Crystal, Symmetry, Case, Functional, Remark, Result
Ti4GeC2S, P-6m2, -, DFT (r2SCAN), -, wavelength of the dip in reflectivity 420 nm; minimum reflectance of the dip 39 %
ordered Rb₀.₅Li₀.₅NO₃, C2/c, -, DFT (r2SCAN), -, E_above_hull 28 meV atom⁻¹; E_coh 3.91 eV atom⁻¹; ρ 2.52 g cm⁻³
B₄NbY, Immm, -, DFT (r2SCAN), -, maximum ρλ over the transport axes 22.8 ×10⁻¹⁶ Ω m²
ordered Ba₀.₅Ca₀.₅ZnGa, P3̄m1, -, DFT (PBEsol), -, lowest zone-center optical phonon frequency (negative if imaginary) 58.04 cm⁻¹; phonon-limited basal-plane resistivity at room temperature 35.74 μΩ cm; phonon-limited electrical resistivity ρ_c at room temperature 39.33 μΩ cm; electron-phonon coupling constant λ 0.358; electron mean free path at room temperature 6.862 nm
Co₂NbTe₃, P2₁/m, -, r2SCAN+rVV10, -, computed band gap of the monolayer 0.00 eV
CN₂Na₂, C2/m, -, DFT (r2SCAN), -, net magnetization 0.0 μB per atom
C49 HfSi₂, -, 4 GPa, DFT (PBEsol), -, lowest zone-center optical phonon frequency (negative if imaginary) 122.5 cm⁻¹
BaPtSi₂, R3̄m, -, DFT (r2SCAN), -, D(E_F) 0.32 per eV per atom
Hf₂Si, I4/mcm, -, DFT (PBEsol), doubtful, density of states within about 0.4 eV of the Fermi energy 0.441 states/eV per atom
BiInWO6, P-31c, -, r2SCAN+SOC, -, undoped electrical conductivity over relaxation time at 900 K 0.00033 ×10¹⁸ per Ω m s
Ca(VO)2(PO4)2, Fdd2, -, r2SCAN+U, -, ρ 3.63 g cm⁻³; energy relative to the most stable decomposition products -18 meV atom⁻¹
AgF₅Sr, C2/c, -, DFT (r2SCAN), -, E_above_hull 72 meV atom⁻¹; E_coh 3.74 eV atom⁻¹; ρ 3.95 g cm⁻³